Calculated properties

* tetragonal Li4TiAl2 (#139): PBEsol, harmonic ω_upper/ω_lower for the first phonon band gap (PBEsol, 1 if none) 1, zero-point vibrational energy calculated with PBEsol 47.1 meV/atom, PBEsol vibrational entropy S_vib at 298 K 162.4 J/(mol K), isochoric heat capacity at T = 298 K from harmonic lattice dynamics (DFT-PBEsol) 153.3 J/(mol K)
* hexagonal Sc2MoC2N (#194), at: M: PBEsol, harmonic ω_upper/ω_lower for the first phonon band gap (PBEsol, 1 if none) 1, zero-point vibrational energy calculated with PBEsol 72.8 meV/atom, PBEsol vibrational entropy S_vib at 298 K 94.2 J/(mol K), ω_min(M) (PBEsol, < 0 if imaginary) 87 cm-1
* fcc nickel monohydride (NiH), element: H: PBEsol, harmonic ω_upper/ω_lower for the first phonon band gap (PBEsol, 1 if none) 2.07, zero-point vibrational energy calculated with PBEsol 86.3 meV/atom, PBEsol vibrational entropy S_vib at 298 K 32.8 J/(mol K), isochoric heat capacity at T = 298 K from harmonic lattice dynamics (DFT-PBEsol) 32.8 J/(mol K), PBEsol hydrogen phonon band center 739 cm-1, PBEsol rms displacement of H along one axis at 298 K 0.160 Å
* hexagonal LiTaB4 (#191): PBEsol, harmonic ω_upper/ω_lower for the first phonon band gap (PBEsol, 1 if none) 1.25, zero-point vibrational energy calculated with PBEsol 94.6 meV/atom, PBEsol vibrational entropy S_vib at 298 K 73.2 J/(mol K)
* orthorhombic Ba2CaCl6 (#71): PBEsol, harmonic ω_upper/ω_lower for the first phonon band gap (PBEsol, 1 if none) 1, zero-point vibrational energy calculated with PBEsol 23.9 meV/atom, PBEsol vibrational entropy S_vib at 298 K 358.2 J/(mol K), isochoric heat capacity at T = 298 K from harmonic lattice dynamics (DFT-PBEsol) 216.9 J/(mol K)
* hexagonal LaAuSi (#187): PBEsol, harmonic ω_upper/ω_lower for the first phonon band gap (PBEsol, 1 if none) 1.61, zero-point vibrational energy calculated with PBEsol 26.2 meV/atom, PBEsol vibrational entropy S_vib at 298 K 119.7 J/(mol K)
* orthorhombic BaSnH (#63): PBEsol, harmonic ω_upper/ω_lower for the first phonon band gap (PBEsol, 1 if none) 1.32, zero-point vibrational energy calculated with PBEsol 55.1 meV/atom, PBEsol vibrational entropy S_vib at 298 K 103.8 J/(mol K)
* triclinic BeHfF6 (#1): PBEsol, harmonic ω_upper/ω_lower for the first phonon band gap (PBEsol, 1 if none) 1.1, zero-point vibrational energy calculated with PBEsol 64.9 meV/atom, PBEsol vibrational entropy S_vib at 298 K 169.6 J/(mol K)
* monoclinic KSiHS (#11): PBEsol, harmonic ω_upper/ω_lower for the first phonon band gap (PBEsol, 1 if none) 1.43, zero-point vibrational energy calculated with PBEsol 78.7 meV/atom, PBEsol vibrational entropy S_vib at 298 K 106.0 J/(mol K)
* cubic LiZnSb (lithium zinc antimonide) (#216), element: Sb: PBEsol, harmonic ω_upper/ω_lower for the first phonon band gap (PBEsol, 1 if none) 1.3, zero-point vibrational energy calculated with PBEsol 31.6 meV/atom, PBEsol vibrational entropy S_vib at 298 K 102.0 J/(mol K), PBEsol antimony phonon band center 116 cm-1, mean force constant of Sb (PBEsol) 113 N/m, PBEsol rms displacement of Sb along one axis at 0 K 0.0383 Å
* tetragonal ThIrSi3 (#107), element: Ir: PBEsol, harmonic ω_upper/ω_lower for the first phonon band gap (PBEsol, 1 if none) 1.2, zero-point vibrational energy calculated with PBEsol 41.1 meV/atom, PBEsol vibrational entropy S_vib at 298 K 147.0 J/(mol K), PBEsol iridium phonon band center 135 cm-1, mean force constant of Ir (PBEsol) 275 N/m, PBEsol rms displacement of Ir along one axis at 0 K 0.0282 Å
* orthorhombic NaCuO2 (sodium cuprate(III)) (#63): PBEsol, harmonic ω_upper/ω_lower for the first phonon band gap (PBEsol, 1 if none) 1.32, zero-point vibrational energy calculated with PBEsol 61.0 meV/atom, PBEsol vibrational entropy S_vib at 298 K 89.6 J/(mol K)